Simulation summary

compound  space group  functional  remark  result
monoclinic TlBi  P21/m, no. 11  r2SCAN+rVV10  -  total spin moment per formula unit 0.00 μB
rhombohedral Co2PtNi3  R-3m, no. 166  DFT-r2SCAN  -  total magnetic moment per formula unit 6.52 μB
Mn2FeCo2  I4/mmm  DFT-r2SCAN  -  net magnetic moment 0.00 μB/formula unit
HfTi2Cr2N5  R3m  DFT-r2SCAN  another spin order may be lower  total magnetic moment 5.22 μB per formula unit
rhombohedral Co7BeSi3  R3m, no. 160  DFT-PBEsol  the magnetic order is undecided  magnetic moment per formula unit 4.6 μB
Cu2Sn2O5  P-1  r2SCAN+rVV10  -  magnetic moment 0.00 μB per formula unit
orthorhombic Mo2O5  Pmmn, no. 59  r2SCAN+U  -  total magnetic moment per formula unit 0.00 μB
CsRbTe  P-62m  HSEsol  -  total magnetic moment per formula unit 0.00 μB